Simulation summary

When Ba$_4$Cu$_3$In (Pmm2) is calculated with DFT (r2SCAN), the states at the Fermi level is 0.96 per eV per atom.